DFT results

| compound | symmetry | system | functional | result |
|---|---|---|---|---|
| BaSr4MgSiTe4 | P4/nmm | - | r²SCAN | D_calc 4.43 g/cc; energy relative to competing phases 37 meV atom⁻¹; cohesive energy (E_coh) 3.84 eV atom⁻¹; density of states at the Fermi energy 0.08 per eV per atom |
| TaZrN | #129 | - | BEEF-vdW | N(E) within ~0.4 eV of E_F 0.463 states/eV per atom |
| Ni2HfSi2 | #139 | - | PBEsol+SOC | dimensionless electron–phonon coupling (EPC) strength λ 0.29; proportion of the total e-ph coupling strength λ carried by the three lowest-lying branches 31 %; T_c 0.00 K; anisotropic superconducting transition temperature 0.00 K; Sommerfeld constant γ including the electron-phonon factor (1 + λ) 7.4 mJ/(K² mol of formula units); electronic density of states N(E_F) for both spin directions 0.49 per eV per atom |
| Rb3SiH7 | P4/mbm | - | r²SCAN | hole effective mass m_h* harmonically averaged over directions 1.108 mₑ |
| AuPd14Ge | #38 | - | r²SCAN | occupation n_4d per Pd atom 9.3; centre of gravity of the occupied Pd 4d states with respect to the Fermi energy -2.50 eV; occupation n_5d per Au atom 9.7; centre of gravity of the occupied Au 5d states with respect to the Fermi energy -4.46 eV; occupation n_4s per Ge atom 1.5; centre of gravity of the occupied Ge 4s states with respect to the Fermi energy -8.86 eV |
| InCoMn2N | #123 | - | r²SCAN | density of states at the Fermi level 0.30 per eV per atom |
| Bi2K8Se | #71 | - | r²SCAN+rVV10 | occupation n_4p per Se atom 5.4; mean energy of the filled selenium 4p states measured from the valence band edge -2.04 eV |
| InCuCoSb | #10 | +1.6% uniaxial strain along [010] | WC | N(E) within ~0.2 eV of E_F 0.531 states/eV per atom |
| Aea2 Si2CN4(100) on I-42d SiO2(110) | - | - | r²SCAN+rVV10 with HSE06 band edges | VBM of Si2CN4 relative to SiO2 2.17 eV; CBM of Si2CN4 relative to SiO2 0.11 eV |
| InCdF3 | #12 | - | HSE | theoretical E_g (direct) 2.28 eV; theoretical electronic band gap E_g with SOC included 1.48 eV |
| NaK2Sb | #216 | - | PET-OMat-S (machine-learned potential) | V/N 34.4 Å3/atom |
| Mo4GaSe4S4 | #216 | - | r²SCAN | modulus of the molybdenum nuclear quadrupole coupling e²Qq/h 1.52 MHz; highest pure quadrupole resonance frequency of molybdenum 0.438 MHz; selenium electric field gradient (V_zz) 11.3 ×10²¹ V/m²; asymmetry parameter η of the Se EFG tensor 0.05; sulfur electric field gradient (V_zz) -4.83 ×10²¹ V/m²; asymmetry parameter η of the S EFG tensor 0.22 |